Calculated properties

K$_2$Sb$_4$O$_{11}$ (C2/m) by DFT-r2SCAN → NN Sb–O separation 1.91 Å, NN K–O separation 2.81 Å
Cs$_3$Pa$_4$O$_{12}$ (Im$\bar{3}$m) by DFT-r2SCAN → NN Pa–O separation 2.19 Å, NN Cs–O separation 3.07 Å
Zr$_4$Cu$_3$Zn (P4/mmm) by DFT-r2SCAN → NN Zr–Cu separation 2.83 Å, NN Zr–Zn separation 2.86 Å
MoAt$_3$ (P6$_3$/mcm) by r2SCAN+rVV10 → NN Mo–At separation 2.89 Å
Hf$_4$AuSb (C2/m) by DFT-r2SCAN → NN Hf–Au separation 2.98 Å, NN Hf–Sb separation 2.99 Å
AgCuCd$_2$F$_8$ (P$\bar{1}$) by r2SCAN+U → NN Cu–F separation 1.90 Å, NN Ag–F separation 2.08 Å, NN Cd–F separation 2.28 Å
Li$_2$InSbBr$_6$ (R$\bar{3}$) by r2SCAN+rVV10 → NN Li–Br separation 2.71 Å, NN Sb–Br separation 2.81 Å, NN In–Br separation 3.23 Å
Zr$_2$Nb$_3$Fe (R$\bar{3}$m) by DFT-r2SCAN → NN Nb–Fe separation 2.67 Å, NN Zr–Nb separation 3.11 Å
Ca$_2$MnNbO$_6$ (P2$_1$/m) by r2SCAN+U → NN Mn–O separation 1.95 Å, NN Nb–O separation 1.95 Å, NN Ca–O separation 2.33 Å
MgNbCo$_2$ (P4/mmm) by DFT-r2SCAN → NN Nb–Co separation 2.57 Å, NN Mg–Co separation 2.78 Å
ZrFe$_4$Ge$_6$ (I$\bar{4}$2m) by DFT-r2SCAN → NN Fe–Ge separation 2.27 Å, NN Zr–Fe separation 2.92 Å
BaZnP$_2$ (I4/mmm) by DFT-r2SCAN → NN Zn–P separation 2.45 Å, distance between nearest phosphorus atoms 2.80 Å, NN Ba–P separation 3.25 Å
Y$_3$Sc (Pmmn) by DFT-r2SCAN → distance between nearest yttrium atoms 3.48 Å, NN Y–Sc separation 3.51 Å
Ti$_2$O$_3$F (Pmn2$_1$) by r2SCAN+U → NN Ti–O separation 1.86 Å, NN Ti–F separation 2.11 Å
V2CrCo3Ga2 (Pn-3m) by DFT-r2SCAN → NN Cr–Ga separation 2.49 Å, NN V–Co separation 2.49 Å, NN V–Cr separation 2.49 Å
BiCmO$_2$Cl$_2$ (P4mm) by DFT-r2SCAN → NN Bi–O separation 2.29 Å, d$_{NN}$(Cm–O) 2.36 Å, d$_{NN}$(Cm–Cl) 3.01 Å